Calculated properties

According to r²SCAN, Na<sub>2</sub>ZnGe<sub>2</sub>S<sub>6</sub> in Cc, No. 9 (at 300 K) has a phonon frequency at which cumulative κ<sub>lat</sub> reaches 50% of the total of 26 cm-1 and a phonon frequency at which cumulative κ<sub>lat</sub> reaches 90% of the total of 116 cm-1.